1. lithium platinum phosphide LiPt3P (space group P-62m), (20-21)-oriented surface: DFT-r2SCAN specific surface energy 1.19 J/m^2
2. ordered Sc0.5Al0.5N(110) slab (space group P4/mmm), 4.3 Å thin film: DFT-PBEsol (remark: doubtful: it includes the strain energy of another functional's geometry) specific surface energy 1.26 J/m^2
3. Hf3C2N(001) slab (space group I4/mmm), 6.9 Å thin film: MACE-MPA-0 (machine-learned potential) specific surface energy 1.94 J/m^2
4. SnGe (space group P63/mmc), (10-10) surface, 17.8 Å film: DFT-r2SCAN (remark: doubtful: it includes the strain energy of another functional's geometry) specific surface energy 0.44 J/m^2